Ti3NbO8 [P2/m] was studied in r2SCAN+U (remark: metallic, and in good metals electrons carry most of the heat), where its bulk-to-shear modulus ratio equals 2.09, its speed of sound (longitudinal) equals 8.73 km/s, its shear sound velocity equals 4.71 km/s, its vm equals 5.26 km/s, its Debye temperature θD equals 709 K and its minimum lattice thermal conductivity equals 2.1 W/(m·K).
monoclinic BaAu11Ga [C2/m, No. 12] was studied in r²SCAN, where its formation energy equals -0.3 eV atom⁻¹.
monoclinic La5Ga [C2/m, No. 12] was studied in r²SCAN, where its modulus of rigidity (G) equals 14.7 GPa, its E-modulus equals 37.5 GPa, its Poisson's ratio ν equals 0.28, its mass density equals 6.13 g/cm3, its bulk modulus equals 27.7 GPa and its universal anisotropy index A^U equals 1.3.
Ac2PuH8 [Immm] was studied in r²SCAN, where its per-atom electron population of the occupied Ac(6d) states equals 1.8, its mean energy of the filled actinium 6d states measured from the valence band edge equals -4.54 eV, its per-atom electron population of the occupied Ac(5f) states equals 0.4, its mean energy of the filled actinium 5f states measured from the valence band edge equals -3.72 eV, its per-atom electron population of the occupied Pu(6d) states equals 1.9 and its mean energy of the filled plutonium 6d states measured from the valence band edge equals -4.38 eV.
cubic Ag (311) [Fm-3m, No. 225] (8.6 Å slab) was studied in GGA-PBEsol, where its surface energy γ equals 1.2 J/m^2. Measurements on Ag (Fm-3m) find a mean surface energy of 1.12 J/m² (at the melting point).
Within HSE, Pb8Cd2SeS5Te4 [Cm] (remark: doubtful: the cells may differ in a second way, such as a distortion that only some of them made, so their differences needn't come from the stated change) is found to have a computed band gap Eg of 1.1 eV.
Within r²SCAN, orthorhombic AgTiSnS4 [Imma, No. 74] (+2% uniaxial deformation along [001]) is found to have a cell length a of 7.221 Å, a b-axis lattice constant of 7.562 Å, a cell length c of 10.97 Å, a mass density of 4.465 g/cm3, an average nearest-neighbor distance of 2.490 Å and a minimum first-shell distance around Ag of 2.495 Å.
Within r²SCAN, tetragonal MgMoRh6 [P4/mmm, No. 123] is found to have an electronic density of states at the Fermi level N(EF) of 0.81 per eV per atom.
Within EAM (force field), Ti2MoNi [P4/mmm] is found to have a frequency of the lowest Γ-point optical mode (negative values denote imaginary frequencies) of 151.4 1/cm.
Within r2SCAN+rVV10, dimorphite (As4S3) is found to have a mass density of 3.60 g/cm3, an E_hull (compound itself excluded from the hull) of 14 meV per atom and an atomization energy per atom of 3.19 eV atom⁻¹. As measured, As4S3 (Pnma) has a density of 3.6 g/cm³ (dimorphite II).
tetragonal AgMg2GaTe4 [I-4, No. 82] was studied in derived from DFT (r2SCAN), where its Eg (r2SCAN starting point of G0W0) equals 1.59 eV.
tetragonal BeZnSi2P4 [I-4, No. 82] was studied in r2SCAN with spin–orbit coupling, where its energy separation between the VBM and the split-off band equals 0.059 eV, its VB spin splitting equals 0.00 meV and its spin-orbit-induced spin splitting in the conduction band equals 3 meV.